Computed values

r²SCAN+rVV10 run on Ba(OH)F·H2O (space group #25) finished: ΔEf = -2.04 eV atom⁻¹
r²SCAN+rVV10 run on Tl2Pd3AuSe6 (space group #164) finished: ρ_calc = 8.55 g/cc, signed distance to the hull of all other phases (positive above) = 45 meV per atom, cohesive energy of the solid = 3.51 eV atom⁻¹, D(EF) = 0.56 per eV per atom
r²SCAN run on GaSe:Cd ([Cd] = 10^18.1 cm⁻³, growth temperature 900 °C, anion share 0.94) finished: log₁₀ of the hole density in cm⁻³ = 17.55, log₁₀ of the concentration of compensating charges in cm⁻³ = 14.56, supersaturation in energy terms = -0.00944 eV
DFT-PBE run on Na2ZnSn5 (space group I-42d) finished: ρ_calc = 4.97 g/cc, cohesive energy of the solid = 2.53 eV atom⁻¹
r²SCAN+rVV10 run on Ag2InRhF8 (space group #2) finished: total magnetic moment per atom = 0.00 Bohr magnetons per atom
PBE+D3(BJ) run on HfSSe (space group #156), 2D sheet, 1L nanosheet finished: cleavage energy Ecl = 0.41 J m-2
DFT-r2SCAN run on Ta3Al5 (space group P4/mmm) finished: elastic stiffness c33 = 236.1 GPa, elastic stiffness c44 = 111.3 GPa, VRH Poisson's ratio = 0.279
DFT-PBE run on LaCrOSe2 (space group #62) finished: ρ_calc = 6.18 g/cc, signed distance to the hull of all other phases (positive above) = -20 meV per atom, cohesive energy of the solid = 5.18 eV atom⁻¹